According to r2SCAN+U, Reuss's bound at 300 K, Tm2Mo2O7 (space group I41/a) has a K_R (300 K, r2SCAN+U) of 192.5 GPa.